DFT results

r2SCAN+U run on Pb2Mn2CrO9 (space group P-1) finished: volume of the unit cell (Z = 2) = 367.4 Å³
EAM (force field) run on Cu6Ni (space group C2/m) finished: volume of the unit cell (Z = 2) = 164.5 Å³